Calculated properties

DFT (r2SCAN) gives CaPdAu6 (space group P4/mmm) (remark: metallic, and in good metals electrons carry most of the heat) a bulk over shear modulus of 8.71, a longitudinal sound speed of 3.01 km/s, a transverse sound speed of 0.95 km/s, a mean sound speed of 1.08 km/s, a Debye temperature of 123 K and a minimum lattice thermal conductivity of 0.40 W/(m K).